Computed values

Task: estimate the r2SCAN with HSE06's shift result for glassy Ge33As28Se23S16 (at.%) (remark: a learned potential made the glass).
Answer: optical constant n at 1550 nm 3.063

Task: estimate the r2SCAN with HSE06's shift result for glassy Ge28As29Te23Se20 (at.%) (remark: a learned potential made the glass).
Answer: optical constant n at 1550 nm 3.717

Q: What does r2SCAN with HSE06's shift give for glassy Ge20Te34S46 (at.%) (remark: a learned potential made the glass)?
A: The optical constant n at 1550 nm is 2.893.

Task: estimate the r2SCAN with HSE06's shift result for amorphous Si15As7Se78 (remark: a learned potential made the glass).
Answer: optical constant n at 1550 nm 2.364

Task: estimate the r2SCAN with HSE06's shift result for glassy Ge15As9Se69S7 (at.%) (remark: a learned potential made the glass).
Answer: optical constant n at 1550 nm 2.524

Q: What does r2SCAN with HSE06's shift give for glassy Ga5Ge23Se72 (at.%) (remark: a learned potential made the glass)?
A: The optical constant n at 1550 nm is 2.429.

Task: estimate the r2SCAN with HSE06's shift result for glassy In7Te24Se69 (at.%) (remark: a learned potential made the glass).
Answer: optical constant n at 1550 nm 3.464

Task: estimate the r2SCAN with HSE06's shift result for glassy Sn5Ge19Se76 (at.%) (remark: a learned potential made the glass).
Answer: optical constant n at 1550 nm 2.528

Task: estimate the r2SCAN with HSE06's shift result for glassy Ge39Si24Te37 (at.%) (remark: a learned potential made the glass).
Answer: optical constant n at 1550 nm 4.257

Q: What does r2SCAN with HSE06's shift give for glassy Ga29Ge26Te45 (at.%) (remark: a learned potential made the glass)?
A: The optical constant n at 1550 nm is 4.021.

Task: estimate the r2SCAN with HSE06's shift result for amorphous Ge29Te71 (remark: a learned potential made the glass).
Answer: optical constant n at 1550 nm 4.426

Task: estimate the r2SCAN with HSE06's shift result for glassy Ge37Se63 (at.%) (remark: a learned potential made the glass).
Answer: optical constant n at 1550 nm 2.661